Calculated properties

DFT (r2SCAN) predicts that La2AgAl6Si4 in R-3m, No. 166 has a resistivity–mean free path product along the worst axis of 109 ×10⁻¹⁶ Ω m².